Task: estimate the MACE-MPA-0 (machine-learned potential) result for Ti₄TaZr₃Si₈ (Pmm2).
Answer: cell volume V 257.4 Å³, number of formula units Z 1 and volume per atom 16.09 Å³

Task: estimate the r2SCAN result for HfSc₂N (C2/m).
Answer: cell volume V 2491 Å³ and number of formula units Z 36

Q: What does PET-MAD-S 1.6 (machine-learned potential) give for In2AlSbAs2 (P3m1)?
A: The cell volume V is 170.9 Å³ and the number of atoms in the cell is 6.

Q: What does r2SCAN+rVV10 give for CrBeHgF₄ (P4₂/mmc)?
A: The cell volume V is 255.1 Å³ and the number of formula units Z is 2.

Task: estimate the r2SCAN result for Cd₅Zn₃S₄Se₂Te₂ (Cm).
Answer: cell volume V 837.2 Å³ and number of formula units Z 2

Q: What does PBEsol give for Ni5Ru3 (Amm2)?
A: The cell volume V (16 atoms) is 184.6 Å³.

Task: estimate the r2SCAN result for AlGaCo₄U₄ (P2/m).
Answer: cell volume V (10 atoms) 156.1 Å³ and volume per atom 15.61 Å³

Q: What does r2SCAN+SOC give for PtPdRhZr (Pmmm)?
A: The cell volume V is 63.02 Å³ and the number of formula units Z is 1.

Q: What does r2SCAN give for TiMgN₂ (I4₁/amd)?
A: The cell volume V (16 atoms) is 154.6 Å³.

Task: estimate the RPBE result for barium (Fm3̄m).
Answer: cell volume V (4 atoms) 227.6 Å³ and volume per atom 56.91 Å³

Q: What does r2SCAN+rVV10 give for Y6Sb5S (C2/m)?
A: The cell volume V is 675.1 Å³ and the number of formula units Z is 2.

Task: estimate the r2SCAN+rVV10 result for Ru₄EuSb₁₂ (Im3̄).
Answer: cell volume V (34 atoms) 805.5 Å³ and volume per atom 23.69 Å³

Q: What does PBEsol give for Pb2NbSnO6 (Pmm2)?
A: The cell volume V is 138.4 Å³ and the number of formula units Z is 1.

Task: estimate the r2SCAN result for Co₃Se₂ (C2).
Answer: cell volume V 162.6 Å³, number of atoms in the cell 10 and volume per atom 16.26 Å³

Q: What does PBE+D3(BJ) give for Ga₂PAs (Cm)?
A: The cell volume V is 346.0 Å³ and the number of formula units Z is 4.

Task: estimate the r2SCAN result for Na2CrF8 (C2/m).
Answer: cell volume V (Z = 2) 287.3 Å³ and volume per atom 13.06 Å³